Calculated properties

At the DFT (r2SCAN) level, niobium tin carbide MAX phase (Nb2SnC) in P63/mmc shows a vibrational entropy at 50 K of 8.0 J/(mol K), a vibrational entropy at 100 K of 31.6 J/(mol K), a vibrational entropy at 200 K of 74.8 J/(mol K), a vibrational entropy at 298 K of 106.4 J/(mol K), a vibrational entropy at 600 K of 170.0 J/(mol K) and a vibrational entropy at 1000 K of 219.2 J/(mol K).